Computed values

orthorhombic perovskite yttrium scandate, V_O center, 8d: 0.19, 0.57, 0.69 | r2SCAN with HSE06 band edges (remark: further charges may be stable) | (2-/1-) level's depth below the conduction band minimum: 0.71 eV
Li2HfF6 (lithium hexafluorohafnate) (P-31m, no. 162), F_i center | r2SCAN with HSE06 band edges | (1+/2+) level's depth below the conduction band minimum: 9.76 eV | (0/1+) level relative to the valence band maximum: 1.50 eV | donor ionization energy (0/1+): 8.40 eV | acceptor ionization energy (1-/0): 2.81 eV | (1-/0) level's depth below the conduction band minimum: 7.09 eV
Ag2BGaO4 (I-4, no. 82), H_i center | hybrid DFT (HSE06) | donor ionization energy (0/1+): 0.04 eV